Simulation summary

CdZnO2 (Cmc21) by DFT (PBEsol) => ΔEf -1.21 eV/atom
CeNCl (#166) by r2SCAN+rVV10 shifted to the HSE06 gap => n(E ⊥ c) at 589 nm 3.04, nc(589 nm) 2.84
YCoSn2 (#71) by r2SCAN meta-GGA => Drude plasma energy ħΩ_p 2.52 eV, vF,rms 3.63 ×10⁵ m/s, ρ0 × λ 30.0 ×10⁻¹⁶ Ω m², ħω_p,min 1.28 eV, maximum plasma frequency 3.87 eV, ρ × λ (best axis) 13.3 ×10⁻¹⁶ Ω m²
PuNi2Ge2 (#139), gap: HSE06, wavelength: 248, period: 100, width: 30, height: 225 by r2SCAN, with independent particles => 248 nm refractive index (RI) of the film 2.47, optical constant k of the film at 248 nm 1.85
Y3Au2Ga9 (#71) by r2SCAN meta-GGA => average net Bader charge per Y atom 1.62 e, average net Bader charge per Au atom -1.20 e, average net Bader charge per Ga atom -0.27 e
76Al2O3–24Ta2O5 glass (mol%) by r2SCAN meta-GGA (remark: a learned potential made the glass) => static dielectric constant 10.764
HoNiGe3 (Cmmm) by r2SCAN meta-GGA => plasma frequency ωp 4.2 eV, Fermi velocity vF (rms) 0.71 ×10⁶ m/s, D(EF) including both spins 0.24 per eV per atom, electron–phonon coupling constant λ 0.46, transport electron-phonon coupling constant 0.45, phonon energy at 50% of the integrated transport EPC strength λtr 13 meV
BiMnIn2S6 (#11) by r2SCAN+rVV10 => upper limit of the phonon spectrum 409 cm⁻¹, highest zone-center longitudinal optical phonon frequency 398 cm⁻¹
CaTaAsO6 (#163) by r2SCAN meta-GGA => hole effective mass in the ab plane 5.9 m_e, effective hole mass along the crystallographic c axis 6.7 m_e
CuGaSeS (#24), (110) face, CuGaSe2-terminated, with CuGaS2 beneath and, on the other side, CuGaS2-terminated, with CuGaSe2 beneath by r2SCAN meta-GGA => average surface energy 0.47 J m⁻², isotropic part of the mean tensile surface stress 0.5 N/m
HfZrO4 (Pc), La on Hf's site next to La on Hf's site, an ordered alloy by r2SCAN meta-GGA (remark: the host may rearrange around La_Hf–La_Hf(+2); La_Hf–La_Hf can rearrange into a lower defect; the host may rearrange around La_Hf(+1)) => association energy (La_{Hf}^{•} + La_{Hf}^{•} ⇌ (La_{Hf}-La_{Hf})^{••}, energy cost of separating the pair) -0.06 eV
CsRb3Cd2Ge2 (#6) by HSE06 hybrid DFT => computed minimum direct band gap 0.61 eV, computed band gap with SOC 0.56 eV
P-3m1 CaCd2Sb2(0001) on Fm-3m BaO(100) by r2SCAN+rVV10 => interfacial work of separation 0.837 J m⁻², smallest cross-interface atomic separation 2.33 Å, dipole potential step across the interface 2.31 eV
scheelite SrWO4 (I41/a), Nb on W's site by r2SCAN with HSE06 band edges (remark: further charges may be stable) => emission FWHM at 300 K for electron capture in charge state 0 0.66 eV
EuIr3Ge7 (#167) by r2SCAN meta-GGA => total magnetic moment per atom 0.00 μB per atom
Ag6In3Ga2 (#2) by r2SCAN meta-GGA => worst-axis resistivity scaling figure of merit ρ0 × λ 20.5 ×10⁻¹⁶ Ω m²